According to DFT (r2SCAN), hexagonal IrAl3 (P63/mmc) (T = 300 K) has a phonon frequency at which cumulative κ_lat reaches 50% of the total of 80 1/cm and a phonon frequency at which cumulative κ_lat reaches 90% of the total of 174 1/cm.
According to r2SCAN+U, BaCo3O6 (C2/m) (at 300 K) has a phonon frequency at which cumulative κ_lat reaches 50% of the total of 205 1/cm and a phonon frequency at which cumulative κ_lat reaches 90% of the total of 350 1/cm.
At the DFT (r2SCAN) level, rhombohedral Ca3SiO5 (R3m) (at 300 K) shows a phonon frequency at which cumulative κ_lat reaches 50% of the total of 86 1/cm and a phonon frequency at which cumulative κ_lat reaches 90% of the total of 161 1/cm.
At the r2SCAN+rVV10 level, tetragonal AgIn4AlSe8 (P-42m) (T = 600 K) shows a phonon frequency at which cumulative κ_lat reaches 50% of the total of 26 1/cm and a phonon frequency at which cumulative κ_lat reaches 90% of the total of 66 1/cm.